r2SCAN predicts that EuH$_3$Rh [Pm$\bar{3}$m] has a total magnetization of 6.99 μB per formula unit.